Q: What does r²SCAN give for KPrF4 [Pnma]?
A: The bulk modulus is 63 GPa.

Q: What does r²SCAN give for the (0001) surface of NiZnGe [P63/mmc] (no spin) (remark: perhaps lowered by a distortion)?
A: The surface formation energy is 0.32 J/m2.

Task: estimate the GGA-PBEsol result for hexagonal MgAgZn [P-6m2, hexagonal] (remark: without LO-TO splitting).
Answer: ω_max(Γ) 205 cm-1

Q: What does r²SCAN give for K3TlPd3O8 [C2/m]?
A: The mean Bader effective charge QB of K is 0.84 e, the mean Bader effective charge QB of Tl is 1.40 e, the mean Bader effective charge QB of Pd is 1.28 e and the mean Bader effective charge QB of O is -0.97 e.

Q: What does r²SCAN give for orthorhombic SrNiSn2 [Pnma, orthorhombic]?
A: The dNN(Ni–Sn) is 2.50 Å and the dNN(Sr–Sn) is 3.43 Å.

Q: What does r²SCAN give for CaMnIn5 [P4/mmm]?
A: The single-crystal elastic constant C11 is 84.2 GPa, the single-crystal elastic constant C12 is 13.2 GPa, the single-crystal elastic constant C13 is 36.1 GPa, the single-crystal elastic constant C33 is 78.3 GPa, the single-crystal elastic constant C44 is 24.6 GPa and the single-crystal elastic constant C66 is 23.8 GPa.

Task: estimate the r2SCAN+U result for orthorhombic Sr4V3O10 [Immm, orthorhombic].
Answer: net magnetic moment μ 0.00 μB per atom

Q: What does r²SCAN give for hexagonal Ca3Ge5 [P-62m, hexagonal] (remark: metallic, and in good metals electrons carry most of the heat)?
A: The K/μ is 1.34, the longitudinal sound velocity is 4.64 km s⁻¹, the transverse sound velocity is 2.84 km s⁻¹, the average sound velocity is 3.13 km s⁻¹, the θ_Debye is 326 K and the minimum lattice thermal conductivity is 0.70 W/mK.

Task: estimate the GGA-PBEsol result for rhombohedral PbHg2ZnSe4 [R3m, rhombohedral].
Answer: V/N 29.1 Å³/atom

Q: What does r2SCAN+rVV10 give for rhombohedral KTh2Ga2Sn2N2 [R-3m, rhombohedral]?
A: The formation enthalpy is -0.85 eV/atom.

Q: What does r²SCAN give for Ca2Pd4GaSi3 [P-4m2]?
A: The mean Bader effective charge QB of Ca is 1.43 e, the mean Bader effective charge QB of Pd is -0.99 e, the mean Bader effective charge QB of Ga is 0.33 e and the mean Bader effective charge QB of Si is 0.26 e.

Q: What does r2SCAN+rVV10 give for monoclinic LaHfSbO5 [P2_1/c, monoclinic]?
A: The formation enthalpy is -3.07 eV/atom.